When Pu4LuCo3 (I4/mcm) is calculated with PBEsol+SOC, the DOS within ~0.4 eV of E_F is 2.627 states/eV per atom, the highest spin magnetic moment among all atomic sites is 4.442 μ_B and the maximum absolute m_orb over all atomic sites is 1.927 μ_B.

We ran r²SCAN on orthorhombic AlPt₂ (Pmma, #51) (-1.5% (001) biaxial strain) and found that its DOS within ~0.4 eV of E_F is 0.221 states/eV per atom, its strain energy E_s is 8.137 meV per atom and its avg. in-plane stress (+ = tension) is -6.015 GPa.

When orthorhombic CuMgO₂ (Cmme, #67) is calculated with PBEsol+SOC, the DOS within ~0.4 eV of E_F is 0.274 states/eV per atom.

When tetragonal Pd₄S (P-42₁c, #114) is calculated with PBEsol, the DOS within ~0.4 eV of E_F is 0.613 states/eV per atom.

When rhombohedral PbCdMg₃O₆ (R3m, #160) (with the lattice vectors of Mg₃CdSnO₆) is calculated with MS-B86bl, the DOS within ~0.4 eV of E_F is 0.389 states/eV per atom.

When CuAgSb2 (Pm) is calculated with r²SCAN-L, the DOS within ~0.4 eV of E_F is 0.446 states/eV per atom.

We ran PBEsol on PtAu (P4/nmm) (2 + 2 superlattice) and found that its DOS within ~0.4 eV of E_F is 0.915 states/eV per atom, its polarization-averaged intraband plasma energy is 5.807 eV, its unscreened plasma energy in the basal plane is 6.261 eV, its ħω_p,c is 4.770 eV, its ρ_0λ averaged over transport directions is 8.021 10⁻¹⁶ Ω m² and its ρ_0λ within the basal plane is 7.072 10⁻¹⁶ Ω m².

We ran HSE06 on neutral copper on the platinum site (Cu_Pt) in monoclinic Cu₅Pt (Cm, #8) (cell size N_atoms = 36) and found that its DOS within ~0.4 eV of E_F is 0.254 states/eV per atom.

When monoclinic Sn₈Ni₇ (P2/m, #10) is calculated with BEEF-vdW, the DOS within ~0.4 eV of E_F is 0.423 states/eV per atom.

When Sr substituting for Ba in Ba2NiSbO6 (I4/mmm) (1 in 6) is calculated with PBEsol (remark: doubtful: the average over energy may be far from the value at the Fermi level itself, and can even change the other way), the DOS within ~0.4 eV of E_F is 0.357 states/eV per atom.

We ran N12 on trigonal RuPd (P-3m1, #164) (superlattice with 4/4 periodicity) and found that its DOS within ~0.4 eV of E_F is 1.270 states/eV per atom.

We ran r²SCAN on tetragonal Mg₂Ca₆Ba (P4/mmm, #123) and found that its DOS within ~0.4 eV of E_F is 1.096 states/eV per atom.

When neutral gallium on the tin site (Ga_Sn) (4-fold site) in tetragonal Sn₃GaCu₄Sr₂ (P-4m2, #115) (cell size N_atoms = 30) is calculated with HISS, the DOS within ~0.4 eV of E_F is 0.349 states/eV per atom.

When orthorhombic Pd₂V₅Nb₅ (Pmma, #51) (superlattice with 2/2 periodicity) is calculated with r²SCAN, the DOS within ~0.4 eV of E_F is 1.018 states/eV per atom.

When iridium on the platinum site (Ir_Pt) (14-fold site) in monoclinic Ni₂Pt₂Co₃Fe₃ (Pm, #6) (site fraction 1/6) is calculated with LDA, the DOS within ~0.4 eV of E_F is 1.082 states/eV per atom, the spin polarization near E_F is -35.08 %, the cell spin magnetic moment is 45.19 μ_B and the highest spin magnetic moment among all atomic sites is 2.738 μ_B.

We ran HSE06 on a neutral I vacancy in Mo3Se3I (R-3) (28-atom cell) and found that its DOS within ~0.4 eV of E_F is 0.359 states/eV per atom.

When MoSi2O6 (C2/c) is calculated with LDA, the DOS within ~0.4 eV of E_F is 0.163 states/eV per atom.

We ran EV93 on neutral interstitial carbon (Cᵢ) in trigonal Ti₂TaC₂Si (P-3m1, #164) (cell size N_atoms = 48) and found that its DOS within ~0.4 eV of E_F is 0.280 states/eV per atom.

When tantalum on the niobium site (Ta_Nb) in A15 InNb₃ (site fraction 1/24) is calculated with BEEF-vdW (remark: doubtful: the cells may differ in a second way, such as a distortion that only some of them made, so their differences needn't come from the stated change), the DOS within ~0.4 eV of E_F is 1.269 states/eV per atom.

We ran vdW-DF3-opt2 on a neutral Ca vacancy (7-fold site) in Ca4Cu (P-1) (30-atom cell) and found that its DOS within ~0.4 eV of E_F is 0.996 states/eV per atom.

We ran PBEsol on Fe substituting for Co (site 2 of 3) in Co3NiSi2 (Pmn21) (1 in 12) and found that its DOS within ~0.4 eV of E_F is 0.853 states/eV per atom, its spin polarization near E_F is -14.39 %, its cell spin magnetic moment is 5.296 μ_B and its highest spin magnetic moment among all atomic sites is 0.904 μ_B.

When orthorhombic In₂Al₂Mo₂Sc (Imm2, #44) is calculated with WC, the DOS within ~0.4 eV of E_F is 0.547 states/eV per atom.

We ran r²SCAN+D3(BJ)-ATM on tetragonal Sc₂PN (P4/mmm, #123) and found that its DOS within ~0.4 eV of E_F is 0.072 states/eV per atom.

We ran r²SCAN on monoclinic ZrSc₄O (C2/c, #15) (under uniaxial strain of +4.5% in the [100] direction, other dimensions fixed) and found that its DOS within ~0.4 eV of E_F is 1.111 states/eV per atom, its strain energy E_s is 17.36 meV per atom and its uniaxial tensile stress (negative in compression) is 6.045 GPa.

We ran SOGGA on orthorhombic SnLa₃Sb₂ (Immm, #71) and found that its DOS within ~0.4 eV of E_F is 0.609 states/eV per atom.

When trigonal Mo₃TaS₇Te (P3m1, #156) is calculated with rev-vdW-DF2, the DOS within ~0.4 eV of E_F is 0.259 states/eV per atom.

When a neutral vanadium-site vacancy (v_V) (6-fold site) in monoclinic GaV₅Ge₂ (C2/c, #15) (cell size N_atoms = 32) is calculated with rev-vdW-DF2, the DOS within ~0.4 eV of E_F is 0.873 states/eV per atom.

When a neutral Ta vacancy (site 2 of 2) in Ta2W2SSe7 (P3m1) (48-atom cell) is calculated with HSE06+D3(BJ), the DOS within ~0.4 eV of E_F is 0.249 states/eV per atom.

We ran PBEsol on Mn2CoNiSi2 (Pmc21) (1 + 1 superlattice) and found that its DOS within ~0.4 eV of E_F is 0.685 states/eV per atom, its spin polarization near E_F is -14.28 % and its highest spin magnetic moment among all atomic sites is 2.567 μ_B.

We ran SCAN on Sn2CuO3 (Pmmn) and found that its DOS within ~0.4 eV of E_F is 0.380 states/eV per atom.

When HfZrTa6Ge4 (Amm2) is calculated with optB88-vdW, the DOS within ~0.4 eV of E_F is 0.409 states/eV per atom.

We ran r²SCAN+D3(BJ) on a neutral Mo-on-Ta antisite (site 3 of 4) in Ta5MoN6 (P-6) (36-atom cell) and found that its DOS within ~0.4 eV of E_F is 0.315 states/eV per atom.